Calculated properties

QSGW with the vertex run on tetraarsenic trisulfide (As4S3) (R3m) finished: fundamental gap from vertex-corrected quasiparticle self-consistent GW = 3.22 eV, vertex-corrected QSGW direct band gap = 3.64 eV